Simulation summary

Within r2SCAN+U+rVV10, lanthanum copper oxide (LaCu₂O₄) [C2/c, #15] (remark: the magnetic order is undecided) is found to have a net moment per formula unit of 1.00 μB.
Fe₂Ni₇ intermetallic [P3̄1m, #162] was studied in OFR2, where its magnetic moment equals 9.9 μB/formula unit.
BaSrMg intermetallic [Pnma, #62] was studied in r2SCAN, where its net magnetic moment equals 0.21 μB/formula unit.
Within r2SCAN, InAlS2 [C2/c] is found to have a total magnetic moment per formula unit of 0.00 μB.
Within r2SCAN, FeCo₅Ga₄ intermetallic [R3̄m, #166] is found to have a total spin moment of 0.00 μB/formula unit.
Within r2SCAN, lithium platinum silicide (Li₂PtSi) [F4̄3m, #216] is found to have a magnetic moment of 0.00 μB per formula unit.
Within r2SCAN, AlGe₃N₅ [Pna2₁, #33] is found to have a net magnetic moment of 0.00 μB/formula unit.
titanium nitride (Ti₂N) [Fd3̄m, #227] was studied in r2SCAN, where its magnetic moment per formula unit equals 0.00 μB.
VO(OH) [Pmn21] was studied in r2SCAN, where its magnetic moment equals 2.0 μB/formula unit.
Within r2SCAN, Y3B12Se2 [I4/mmm] is found to have a total spin moment of 0.00 μB per formula unit.
Within PBE0, barium copper fluoride (BaCuF₄) [P4/mbm, #127] (remark: another spin order may be lower) is found to have a net moment per formula unit of 1.00 μB.
O₆Sc₂Te [P321, #150] was studied in r2SCAN, where its net moment equals 0.00 μB/formula unit.
Within r2SCAN+U, Ca₂Cu₄FeLiO₈ [P4̄m2, #115] is found to have a magnetic moment per formula unit of 0.00 μB.
Within optB86b-vdW, Cu₂HgS₂Se₂Sn [C2, #5] is found to have a net moment per formula unit of 0.00 μB.
titanium niobium oxide (TiNbO₄) [I4̄m2, #119] was studied in EV93, where its total magnetic moment equals 0.77 μB per formula unit.
Within HSE03, IrNi₅ intermetallic [P6̄2m, #189] is found to have a total magnetic moment of 4.94 μB per formula unit.
Within r2SCAN+rVV10, SiP2 [C2] is found to have a total magnetic moment per formula unit of 0.00 μB.
Within r2SCAN, Mg2BeAs2 [P-4m2] is found to have a total magnetic moment per formula unit of 0.00 μB.
Within r2SCAN, Be₄N₁₂P₆S [Cm, #8] is found to have a total spin moment of 0.00 μB/formula unit.
MnFe intermetallic [Cmme, #67] was studied in revTPSS (remark: another spin order may be lower), where its total magnetic moment equals 3.00 μB per formula unit.
potassium lead bromide (KPb₂Br₅) [I4/mcm, #140] was studied in r2SCAN+rVV10, where its total spin moment per formula unit equals 0.00 μB.
NbCo2Sn [Fm-3m] was studied in HSE06, where its net moment equals 2.99 μB/formula unit.
Within PBE, BeGaGeNdRu₂ [P4mm, #99] (remark: 4f moments left out) is found to have a magnetic moment per formula unit of 0.00 μB.
Within r2SCAN, TiNi2Hg [Pmma] is found to have a total magnetic moment of 0.00 μB per formula unit.
titanium tantalum nitride (Ti₃Ta₂N₆) [C2/m, #12] was studied in r2SCAN, where its magnetic moment equals 0.00 μB per formula unit.
Within r2SCAN, barium magnesium phosphide (BaMg₂P₂) [Pnma, #62] is found to have a net moment per formula unit of 0.00 μB.
Within r2SCAN, Ca2MnRh4Ge3 [P-4m2] is found to have a total magnetic moment of 0.00 μB per formula unit.
Within r2SCAN, K12TaO6 [R-3] is found to have a net moment per formula unit of 0.00 μB.
Within r2SCAN+rVV10, FeITe [I2₁2₁2₁, #24] is found to have a total spin moment of 0.00 μB per formula unit.
Within PBEsol, CoN₄Sc₂Si [P6̄m2, #187] (remark: another spin order may be lower) is found to have a total magnetic moment per formula unit of 1.18 μB.
Within r2SCAN, sodium cadmium chromium fluoride (NaCdCrF₆) [P3̄1c, #163] (remark: another spin order may be lower) is found to have a net moment of 3.00 μB/formula unit.
rubidium sodium cerium sulfide (Rb₄NaCe₃S₈) [R3̄m, #166] was studied in r2SCAN+rVV10, where its magnetic moment equals 1.00 μB per formula unit.